Calculations on the (100) surface plane of Ca1 Nd3 O12 Ru4 in Pm with DFT-r2SCAN yield a surface energy γ of 1.45 J/m².
Calculations on the (110) surface of MgHf2S4 in C2/m (10.2 Å film) with DFT-PBEsol yield a surface energy γ of 0.86 J/m².
Calculations on the (001) surface plane of Nb2 Te1 in C2/m with r2SCAN+D4 yield a surface energy γ of 0.53 J/m².
Calculations on the (010) surface plane of C3 Cr1 Ta1 Zr1 in Imm2 (6.7 Å slab) with HSEsol (remark: doubtful: it includes the strain energy of another functional's geometry) yield a surface energy γ of 1.90 J/m².